DFT results

* osmium tetrabromide (OsBr4) (space group Pbca), (011) slab, Br (out of OsBr3) termination above Br (out of OsBr3), OsBr2 (out of OsBr3), Br, OsBr2 (out of OsBr3) and Br: r2SCAN+rVV10 tensile surface stress averaged over directions 0.0 N/m
* AlAs0.4375Sb0.5625/Hg0.5Zn0.5Se on InP0.9375Sb0.0625(110): HSE06+SOC (remark: this method failed a lab check: barrier for electrons) electron barrier from the first layer into the second -1.283 eV
* HfNbPd (space group P4/nmm): HSE06 hybrid DFT volume 18.2 Å³/atom
* Ba3In3Al2 (space group Cmcm): r2SCAN meta-GGA nearest neighbours (In–Al) 2.91 Å, nearest neighbours (Ba–In) 3.50 Å
* LaBi3V4O16 (space group C222): r2SCAN meta-GGA electron mass (along a) 0.81 m_e, electron mass (along b) 6.8 m_e
* Cs2TlFeF6 (space group Fm-3m): r2SCAN+U energy above hull 0.0 meV/atom, density 5.41 g/cm³, formation energy with spin-orbit coupling -2.708 eV/atom
* Y4Bi2AsSe (space group P2/m): r2SCAN+rVV10 (remark: metallic, and in good metals electrons carry most of the heat) bulk over shear modulus 1.57, longitudinal sound speed 4.33 km/s, transverse sound speed 2.54 km/s, mean sound speed 2.82 km/s, Debye temperature 278 K, minimum lattice thermal conductivity 0.58 W/(m K)
* Sc5Ta (space group Amm2): r2SCAN meta-GGA field gradient Vzz (Ta) -16.1 ×10²¹ V/m², field gradient's asymmetry (Ta) 0.23, quadrupole coupling size (Ta) 1236 MHz, highest NQR line (Ta) 264 MHz
* Y2ScCu2 (space group P4/mbm): r2SCAN meta-GGA wavelength (dip in reflectance) 470 nm, reflectance (dip in reflectance) 32 %
* BaTaO3 (space group Pm-3m), (211) surface: r2SCAN meta-GGA surface energy 1.31 J/m2
* Mg2TlIn (space group R-3m): r2SCAN meta-GGA electrons per atom (filled shells, In 5p) 2.6, band centre from the Fermi level (filled shells, In 5p) -2.77 eV
* CaAl2SiO6 (space group Cc), neutral O vacancy defect (VO), 4a position, fractional coordinates 0.14, 0.26, 0.46, oxygen-rich environment: r2SCAN meta-GGA unrelaxed formation energy 6.50 eV, change of net moment 0.0 μB
* KGeF3 (space group P2_1/m): r2SCAN+rVV10 exfoliation energy 18.1 meV/Å², exfoliation energy 46 meV/atom, layer ionisation energy 6.55 eV, layer electron affinity 1.41 eV
* Ni3Sb2Se2 (space group C2/m): r2SCAN meta-GGA mean Bader charge (Ni) 0.10 e, mean Bader charge (Sb) 0.31 e, mean Bader charge (Se) -0.45 e
* NiFe2Se4 (space group C2/m): LDA+SOC density of states within about 0.2 eV of the Fermi level 1.029 states/eV per atom, largest spin moment on one atom 1.918 μB, largest orbital moment on one atom, in size 0.081 μB
* Pt6CuGa2 (space group P42/mnm): r2SCAN meta-GGA mean interband ε2 from 800 to 2500 nm 48